First-principles data

crystal	symmetry	functional	remark	result
W2MoO9	Cmmm, no. 65	LDA	-	conventional cell volume (24 atoms) 352.9 Å³
Ag2PbGeS4	Fmm2, no. 42	PET-MAD-S 1.6 (machine-learned potential)	-	unit cell volume (Z = 4) 771.8 Å³
Sc3In3Ga2N8	P2/m	r²SCAN+D3(BJ)+SOC	-	unit-cell volume (16 atoms) 180.1 Å³
CsMgAlSe3	Cmcm, no. 63	r²SCAN+rVV10	-	volume of the conventional unit cell (Z = 4) 677.0 Å³; volume per atom 28.21 Å³
ZrTiRu2Rh2Al2	R-3m, no. 166	HSE06	-	unit-cell volume (hexagonal axes) 346.6 Å³; number of formula units Z 3; volume per atom 14.44 Å³
Rh8Al5Ga3	R3, no. 146	r2SCAN	-	cell volume V (hexagonal axes) 663.8 Å³; number of formula units Z 3; volume per atom 13.83 Å³
Nb2Sn3Pb	Fdd2, no. 43	PBEsol	-	volume of the unit cell 1072 Å³; number of formula units Z 8
LaAgZnSb2	P3m1	SOGGA	-	volume of the unit cell (5 atoms) 128.3 Å³
BaSrHf2O6	Amm2, no. 38	MACE-MPA-0 (machine-learned potential)	-	volume of the conventional unit cell (20 atoms) 290.5 Å³; volume per atom 14.53 Å³
Si3Ge5	Pm, no. 6	GFN1-xTB (tight binding)	-	volume of the unit cell (8 atoms) 187.0 Å³; volume per atom 23.38 Å³
Pd2GeSi	Pmn2_1, no. 31	MACE-MPA-0 (machine-learned potential)	-	volume of the unit cell 124.2 Å³; number of formula units Z 2
KPuTiO5	C2/c, no. 15	r2SCAN	-	unit cell volume 513.6 Å³; number of atoms in the cell 32
CdZn3O4	R3m, no. 160	r2SCAN	-	volume of the unit cell (hexagonal axes) 306.9 Å³; number of formula units Z 3; volume per atom 12.79 Å³
Zr3SnO8	P-43m	HSE12s+SOC	-	volume of the conventional unit cell 131.9 Å³; number of atoms in the cell 12
Hf3Fe	Pm-3n, no. 223	AM05	not the ground state	conventional cell volume 144.7 Å³; number of atoms in the cell 8
CuAgB2F10	P4	SevenNet-l3i5 (machine-learned potential)	-	cell volume (14 atoms) 176.2 Å³